orthorhombic O10 Sn2 Ti3 (Cmm2, no. 35) / HSE / calculated smallest direct band-gap energy Eg,dir 3.40 eV / calculated band gap with SOC 3.41 eV
monoclinic Cu1 Zn3 Zr1 (P21/m, no. 11) / r²SCAN / first-neighbor distance r(Cu–Zn) 2.46 Å / shortest Zn–Zn bond length 2.46 Å / first-neighbor distance r(Zr–Zn) 2.82 Å
HP-Bi2O3, -1.6% (0001) biaxial strain / r²SCAN (remark: without LO-TO splitting) / top zone-centre optical mode 571 cm^-1
trigonal Be2 Mg1 N2 (P-3m1, no. 164), 300 K / r²SCAN / frequency ω at which the normalized cumulative κL of 100 nm grains reaches 50% 279 cm^-1 / frequency ω at which the normalized cumulative κL of 100 nm grains reaches 90% 521 cm^-1
orthorhombic Al1 Cr1 Hf1 (Amm2, no. 38) / r²SCAN / total magnetic moment per atom 0.39 Bohr magnetons per atom
trigonal Cs1 I6 Pu1 Y1 (P312, no. 149) / r2SCAN+rVV10 / hull distance 59 meV per atom / crystal binding energy relative to isolated atoms 3.50 eV per atom / theoretical density 4.54 g cm⁻³ / ΔEf with SOC -1.496 eV per atom
La2SiO5(100)/LuNbO4(010) interface / r2SCAN+rVV10 / ideal work of separation (W_sep) 0.97 J/m² / minimum interfacial distance 2.28 Å / interfacial dipole -1.93 eV
orthorhombic Cu1 La1 O1 S1 (Cmme, no. 67) / LDA / ΔHf -2.21 eV per atom
tetragonal La3 Mg1 Y2 (P4/mmm, no. 123), -1.5% uniaxial strain parallel to [110] / OFR2 / atomic volume 32.9 Å³/atom
hexagonal Al1 Pt1 Zn2 (P63/mmc, no. 194) / r²SCAN / elastic constant C11 236 GPa / elastic constant C12 115 GPa / elastic constant C13 82.7 GPa / elastic constant C33 206 GPa / elastic constant C44 42.6 GPa
orthorhombic Ag1 Ce1 Cs1 S3 (Cmcm, no. 63) / r2SCAN+rVV10 / hull distance 0.0 meV per atom / crystal binding energy relative to isolated atoms 4.47 eV per atom / theoretical density 4.81 g cm⁻³
tetragonal Hf5 Ru4 Sc1 (P4/mmm, no. 123), 99Ru Mössbauer spectrum / r²SCAN / average Mössbauer isomer shift (IS) referenced to ruthenium metal -0.08 mm/s
α-quartz-type BAsO4, Cl atom occupying an O lattice site, Wyckoff 6c, x = 0.13, y = 0.72, z = 0.29 / r2SCAN with HSE06 band edges / spectral width of the emission at T = 300 K (h⁺ capture, initial q = -1) 0.79 eV
LiAlSi3O8 (P-1) / r²SCAN / theoretical density 2.68 g cm⁻³ / energy relative to competing phases 19 meV per atom / crystal binding energy relative to isolated atoms 6.24 eV per atom; vs experimental value: LiAlSi3O8 (phase not stated): density 2.41 g/cm³
triclinic Ge2 Pd13 (P-1, no. 2) / r²SCAN / bulk elastic modulus 167 GPa
rhombohedral Mg1 S3 Te2 Zn4 (R3m, no. 160) / HSE03 / calculated energy gap 1.07 eV
K2NiF4-type Ca2SiO4, +0.8% uniaxial strain parallel to [110] / GGA-PBEsol / frequency of the lowest Γ-point optical mode (negative values denote imaginary frequencies) 186.5 cm^-1 / mean clamped-ion dielectric constant 3.798 / long-wavelength refractive index n∞ averaged over polarisation directions 1.949; vs experimental value: unstrained Ca2SiO4 (β (larnite), P21/c): refractive index 1.715 (at 589 nm)
hexagonal Cu1 Ga3 Ti5 (P63/mcm, no. 193) / GGA-PBEsol / theoretical density 6.23 g cm⁻³ / energy relative to competing phases 20 meV per atom / N(EF) 1.00 per eV per atom
tetragonal Bi1 Ga2 Sc5 (I4/mcm, no. 140) / r2SCAN, for the best-conducting or the mean polarisation (remark: above a zero of ε1 at 0.65 eV that is too damped to count) / lowest plasmon energy ħω_p (highest-conductivity or averaged polarization) 14.32 eV
FeSi-type ReSi / rVV10 / unit-cell edge length a 4.832 Å; vs experimental value: a = 4.775 Å (FeSi type)
triclinic Ba2 Na2 O2 S4 U1 (P-1, no. 2), N atom occupying a S lattice site, Wyckoff position 2i (0.1, 0.2, 0.62), at the chemical potential limit that most favours the defect / r2SCAN with HSE06 band edges / charge-state +1 formation energy (EF at the VB maximum) 3.35 eV / charge-state 0 formation energy (EF at the VB maximum) 3.67 eV / charge-state -1 formation energy (EF at the VB maximum) 4.53 eV
tetragonal O9 Pb3 Sn1 Ti2 (P4mm, no. 99) / HISS / atomic volume 13.4 Å³/atom
monoclinic GaTe, after r2SCAN+rVV10 structural relaxation / PBEsol with ACBN0's U's / calculated energy gap 1.16 eV; vs experimental value: band gap 1.8 eV (monoclinic, direct)
melt-quenched amorphous tin indium zinc oxide (In/(Sn+In+Zn) = 0.16, Zn/(Sn+In+Zn) = 0.16) / r2SCAN+rVV10 (remark: a learned potential made the glass; this method failed its lab check; its conductivities tend to be low) / thermal conductivity at 100 K from Allen-Feldman theory 0.437 W/(m·K) / thermal conductivity at 150 K from Allen-Feldman theory 0.584 W/(m·K) / thermal conductivity at 200 K from Allen-Feldman theory 0.686 W/(m·K) / thermal conductivity at 250 K from Allen-Feldman theory 0.758 W/(m·K) / thermal conductivity at 400 K from Allen-Feldman theory 0.871 W/(m·K) / thermal conductivity at 500 K from Allen-Feldman theory 0.905 W/(m·K)